crystal & symmetry & functional & result \\
\hline
Sc2NiIn8 & P4/mmm & r2SCAN, quasi-harmonic to first order, at constant pressure, with the electrons' part, if any & constant-pressure heat capacity C_p at room temperature computed with the r2SCAN functional 278 J/(mol K) \\
trigonal Hg6Zr13N8 & P-3m1 & r2SCAN, quasi-harmonic to first order, at constant pressure, with the electrons' part, if any & constant-pressure heat capacity C_p at room temperature computed with the r2SCAN functional 608 J/(mol K) \\
monoclinic Ag3Pt2Mg4 & C2/m & DFT (r2SCAN) & energy above the convex hull 48 meV atom⁻¹; atomisation energy per atom 3.45 eV/atom; D(E_F) 0.31 per eV per atom; bare electronic specific heat coefficient γ 6.66 mJ/(mol K²); ρ 8.92 g/cc; formation energy E_f calculated with spin–orbit coupling (SOC) -0.450 eV/atom \\
TaW2Nb & F-43m & DFT (PBEsol) & min. optical phonon freq. at Γ (imag. as negative) 164.0 cm^-1; mean coefficient of linear thermal expansion at room temperature 5.342 10⁻⁶/K; heat-capacity-weighted average of the mode Grüneisen parameters at room temperature 1.712; isobaric heat capacity at room temperature 97.16 J/(mol K); entropy at 298.15 K 132.88 J/(mol K) \\